We ran r2SCAN on Ce<sub>2</sub>HfN<sub>3</sub> (P-3m1) and found that its unit cell volume is 86.10 Å³ and its number of formula units Z is 1.

When TiTa5NiPt (Pmm2) is calculated with PBEsol, the unit cell volume (Z = 1) is 129.8 Å³.

We ran r2SCAN on Lu<sub>2</sub>ThPd<sub>2</sub> (R-3) and found that its unit cell volume (hexagonal axes, 45 atoms) is 1072 Å³.

When HoNiCu4 (P-6m2) is calculated with r2SCAN, the unit cell volume is 84.12 Å³ and the number of formula units Z is 1.

We ran r2SCAN on CaZrP<sub>2</sub> (R-3m) and found that its unit cell volume (hexagonal axes, Z = 3) is 256.1 Å³ and its volume per atom is 21.34 Å³.

When Hf7SiC2N2 (Pmm2) is calculated with BEEF-vdW, the unit cell volume (12 atoms) is 188.6 Å³.

When ordered NdPSe<sub>0.5</sub>S<sub>0.5</sub> (P-1) is calculated with r2SCAN, the unit cell volume (24 atoms) is 550.6 Å³.

We ran r2SCAN on AgGeNd3Se7 (P63) and found that its unit cell volume is 609.1 Å³ and its number of formula units Z is 2.